DFT results

Within r²SCAN with HSE06's shift, a-SiO2–Al2O3–CaO (63.5 mol% SiO2, 17.6 mol% Al2O3, 18.8 mol% CaO) (remark: a learned potential made the glass) is found to have a calculated Tauc bandgap Eg of 6.596 eV and a refractive index at 633 nm of 1.554.